First-principles data

Cu₂CrSe₄ [I4̄2m] by hybrid DFT (HSE06) → theoretical Eg^dir 1.04 eV, theoretical band gap including spin-orbit coupling 0.86 eV